Computed values

Crystal & Space group & System & Method & Result \\
\hline
Al₂ZrO₅ & Cmcm, #63 & - & DFT-HSE06 & computed minimum direct energy gap 6.63 eV \\
La2Sr2S3OCl2 & Pm & - & DFT-r2SCAN & lowest optical phonon frequency at Γ (imaginary shown as negative) 42.53 cm-1; average ε_∞ 3.016; long-wavelength index of refraction (isotropic average) 1.737 \\
ordered Hf₀.₅Zr₀.₅Sb₀.₅As₀.₅ & P6̄m2, #187 & (112̄0) surface plane, t_film = 5.8 Å & PET-OMat-S (machine-learned potential) & γ_surf 1.3 J/m^2 \\
HCl & Cmc2₁, #36 & - & derived from diffusion Monte Carlo on cohesion (with LDA's fixed nodes) and from the RPA on formation and cohesion (on r2SCAN's orbitals) & amount by which the random phase approximation underestimates the cohesive energy 0.13 eV atom⁻¹ \\
MgRh₂O₄(110) on ZnTe(110) & - & - & r2SCAN+rVV10 with HSE06 band edges & valence band lineup (MgRh₂O₄ measured from ZnTe) -0.752 eV; conduction band lineup (MgRh₂O₄ measured from ZnTe) 0.331 eV \\
CaIn2O4 & Fd-3m & - & SevenNet-l3i5+D3(BJ) (machine-learned potential) & compression modulus 121 GPa \\
ordered Hg₀.₅Zn₀.₅Se & Cm, #8 & - & Stillinger-Weber (force field) & energy relative to the Cm ordering with 58% unlike pairs 9.003 meV per atom \\
La₅Sb₂NSe & P4/mmm, #123 & - & r2SCAN+rVV10 & 5d-projected local density of states at the Fermi level per eV per lanthanum atom 1.12; 4f-projected local density of states at the Fermi level per eV per lanthanum atom 0.13; 5s-projected local density of states at the Fermi level per eV per antimony atom 0.005; 5p-projected local density of states at the Fermi level per eV per antimony atom 0.084; 2p-projected local density of states at the Fermi level per eV per nitrogen atom 0.056; 4p-projected local density of states at the Fermi level per eV per selenium atom 0.038 \\